Calculated properties

Calculations on Br3 H4 Mn1 N1 (space group P6₃, No. 173) with r2SCAN (remark: not the ground state) yield a net magnetic moment per f.u. of 5.00 μ_B.

With rev-vdW-DF2, we obtain for AlNbS2I5 (space group C2/m) a net magnetic moment per f.u. of 0.00 μ_B.

Calculations on Ti4Mn (space group I4/m) with r2SCAN yield a net magnetic moment per f.u. of 0.00 μ_B.

Calculations on Cu7 Fe10 O24 Tc1 (space group C2/m, No. 12) with r2SCAN yield a net magnetic moment per f.u. of 0.00 μ_B.

Calculations on C₁₆H₂₀CoO₁₀ (space group P1̄, No. 2) with r2SCAN+rVV10 yield a net magnetic moment per f.u. of 3.00 μ_B.

With r2SCAN, we obtain for Ce1 Ru1 Te1 (space group F4̄3m, No. 216) a net magnetic moment per f.u. of 0.00 μ_B.

With PBEsol, we obtain for Eu1 Ge3 Pd1 (space group I4mm, No. 107) (remark: other calculations of this phase find no net moment) a net magnetic moment per f.u. of 6.76 μ_B.

With r2SCAN, we obtain for TiFe3 (space group Cmcm) a net magnetic moment per f.u. of 5.50 μ_B.

Calculations on Nb1 O6 Ti1 Zr1 (space group P3m1, No. 156) with MS2 (remark: another spin order may be lower) yield a net magnetic moment per f.u. of 1.00 μ_B.

Calculations on Cd16O3S13 (space group P-4m2) with r2SCAN+rVV10 yield a net magnetic moment per f.u. of 0.00 μ_B.

Calculations on Cl3 N3 S3 (space group P2₁/m, No. 11) with r2SCAN+rVV10 yield a net magnetic moment per f.u. of 0.00 μ_B.

Calculations on Co2 Ni3 Ru2 (space group Cmmm, No. 65) with BEEF-vdW (remark: another spin order may be lower) yield a net magnetic moment per f.u. of 5.24 μ_B.